Simulation summary

RbHgF$_3$ (#123) by hybrid DFT (HSE06) => unit cell volume (Z = 1) 91.10 Å³
FeO (P2) by r2SCAN+U => unit cell volume 164.8 Å³, number of formula units Z 8
bct Sn (#139) by DFT (PBE) => volume of the conventional unit cell (2 atoms) 55.58 Å³, volume per atom 27.79 Å³
Ba$_2$Al$_3$Sn (#25) by DFT (PBEsol) => unit cell volume 185.2 Å³, number of atoms in the cell 6
ZnTa2O6 (C2) by DFT (r2SCAN) => cell volume 223.1 Å³, number of atoms in the cell 18
Ba3Fe2SnO9 (P-3m1) by SevenNet-l3i5 (machine-learned potential) => cell volume V 207.4 Å³, number of atoms in the cell 15, volume per atom 13.83 Å³
ScAlTa$_2$O$_8$ (#3) by rSCAN => cell volume 130.1 Å³, number of atoms in the cell 12
Ca2NiH6 (Fm-3m) by DFT (r2SCAN) => volume of the conventional unit cell 343.1 Å³, number of atoms in the cell 36
AgI (F-43m) by BLYP => volume of the conventional unit cell 316.8 Å³, number of formula units Z 4
NaCuF$_3$ (#15) by DFT (r2SCAN) => volume of the unit cell 473.6 Å³, number of atoms in the cell 40
NaTh$_2$Si$_6$N$_{11}$ (#100) by DFT (r2SCAN) => volume of the unit cell 487.2 Å³, number of atoms in the cell 40, volume per atom 12.18 Å³
cubic CsSrCl$_3$ by MACE-MPA-0+D3(BJ) (machine-learned potential) => cell volume 180.9 Å³, number of formula units Z 1, volume per atom 36.18 Å³
C13H14FNO7S (P21) by r2SCAN+rVV10 => conventional cell volume 676.4 Å³, number of atoms in the cell 74
GeSi$_3$C$_4$ (#160) by PET-MAD-S 1.6 (machine-learned potential) => unit cell volume (hexagonal axes) 260.3 Å³, number of atoms in the cell 24
Nb3CrFe2C (Fd-3m) by DFT (r2SCAN) => volume of the conventional unit cell (112 atoms) 1519 Å³
BaCuAlSi$_2$ (#119) by DFT (PBEsol) => unit cell volume 192.1 Å³, number of atoms in the cell 10
SrCu2B2C (I4/mmm) by DFT (r2SCAN) => unit-cell volume 147.7 Å³, number of atoms in the cell 12
Ga6InP6Sb (R3m) by PET-OMat-S (machine-learned potential) => volume of the unit cell (hexagonal axes) 959.7 Å³, number of formula units Z 3, volume per atom 22.85 Å³
RuPtNi$_4$Si$_6$ (#25) by WC => cell volume V (12 atoms) 147.0 Å³
YScO$_2$ (#166) by DFT (PBEsol) => unit cell volume (hexagonal axes) 196.2 Å³, number of atoms in the cell 12, volume per atom 16.35 Å³
Ta2Co (I4/mcm) by vdW-DF3-opt2 => unit cell volume 182.3 Å³, number of atoms in the cell 12
ordered In$_{0.25}$Al$_{0.25}$Ga$_{0.5}$P$_{0.75}$Sb$_{0.25}$ (Pm, no. 6) by DFT (r2SCAN) => unit cell volume 189.3 Å³, number of atoms in the cell 8
Fe2(SO4)3 (P21/c) by hybrid DFT (HSE06) => unit cell volume 849.3 Å³, number of atoms in the cell 68
BaFe2Se3 (Pnma) by hybrid DFT (HSE06) => volume of the conventional unit cell (Z = 4) 625.2 Å³, volume per atom 26.05 Å³
Fe$_5$Mn$_4$Pt (#123) by PET-OMat-S (machine-learned potential) => unit cell volume (10 atoms) 117.4 Å³
Fe$_2$Cd (#227) by DFT (r2SCAN) => volume of the conventional unit cell (Z = 8) 354.5 Å³
PtGe$_3$O$_8$ (#34) by DFT (r2SCAN) => cell volume V (24 atoms) 229.4 Å³
C$_{20}$H$_{18}$O$_2$N$_4$ (#2) by HSE06+D3 => cell volume V (Z = 1) 437.8 Å³
beta-Ti3Au (Pm-3n) by r2SCAN-L => unit-cell volume (Z = 2) 132.6 Å³
FeSi-type RuSi (#198) by DFT (PBEsol) => cell volume (8 atoms) 103.1 Å³
CdZrN2 (R-3m) by DFT (PBEsol) => conventional cell volume (hexagonal axes, Z = 3) 150.8 Å³
Mg$_3$As$_2$ (#12) by PET-OMAD-S (machine-learned potential) => volume of the unit cell (10 atoms) 209.8 Å³